[GW (G0W0 from PBE)] rhombohedral In3AuZr2 (R-3m): computed band gap = 0.00 eV
[r²SCAN] wurtzite CdS (P63mc), +1% uniaxial strain along [11-20]: lowest optical phonon frequency at Γ (imaginary shown as negative) = 41.96 cm⁻¹, mean κ_lat (T = 300 K) = 14.55 W/mK, phonon thermal conductivity κph in the plane normal to c at room temperature = 14.42 W/mK, κph ∥ c at room temperature = 14.80 W/mK, κl,avg (300 K, no isotope scattering) = 15.30 W/mK; vs expt.: unstrained CdS (P63mc): thermal conductivity = 0.2 W/(cm K) (300 K), thermal conductivity = 20 W/(m K) (along c, 300 K); unstrained CdS (greenockite, P63mc): thermal conductivity = 14 W/(m K) (in the basal plane)
[r²SCAN+rVV10] monoclinic ZrLi2GeTe4 (P2/m): reflectance at 450 nm = 39 %, reflectance at 550 nm = 35 %, reflectance at 633 nm = 40 %, reflectance at 650 nm = 40 %
[MACE-MPA-0 (machine-learned potential)] rhombohedral ZnCo2RuSc4 (R-3m): average volume per atom = 16.4 Å3/atom
[r²SCAN] orthorhombic Ta2Zn4O9 (Pbcn): G = 56 GPa, modulus of elasticity = 151 GPa
[r²SCAN+U] tetragonal CrInMgO4 (P4122): elastic modulus c11 = 283 GPa, elastic modulus c12 = 95.2 GPa, elastic modulus c13 = 153 GPa, elastic modulus c33 = 222 GPa, elastic modulus c44 = 95.8 GPa, elastic modulus c66 = 38.2 GPa
[DFT-LDA] SrSnSe2 (R-3m): computed direct band gap = 0.893 eV
[GGA-PBEsol] trigonal RhNaS2 (P-3m1): lowest optical phonon frequency at Γ (imaginary shown as negative) = 122.2 cm⁻¹
[r²SCAN] rhombohedral BeCo3Si4 (R-3m): formation energy from the elements = -0.39 eV atom⁻¹
[evGW0@r²SCAN] tetragonal CaTiO3 (I4/mcm), -0.75% uniaxial strain along [110]: computed direct band gap = 4.479 eV; vs expt.: unstrained CaTiO3 (orthorhombic perovskite, Pnma): smallest direct gap = 3.5 eV (Gamma-Gamma, approximate)
[r²SCAN+U] GaSnMoO6 (P42nm): lattice vibrational free energy at 50 K = 72 meV/atom, lattice vibrational free energy at 100 K = 71 meV/atom, lattice vibrational free energy at 200 K = 64 meV/atom, lattice vibrational free energy at 298 K = 51 meV/atom, lattice vibrational free energy at 600 K = -27 meV/atom, lattice vibrational free energy at 1000 K = -184 meV/atom
[PET-OMat-S (machine-learned potential)] trigonal Ni2BaAs2 (P-3m1): lowest optical phonon frequency at Γ (imaginary shown as negative) = 74.91 cm⁻¹